First-principles data

1. GdHfH₄ (space group P4/mmm): r²SCAN density ρ 9.22 g/cm3, energy relative to competing phases 3 meV per atom, cohesive energy of the solid 3.92 eV/atom, total DOS at the Fermi energy 0.15 per eV per atom
2. lithium indium telluride (space group P3m1): r²SCAN+rVV10 density ρ 5.33 g/cm3, energy relative to competing phases 106 meV per atom, cohesive energy of the solid 2.96 eV/atom [experiment: LiInTe2 (tetragonal, I-42d): density 4.87 g/cm³]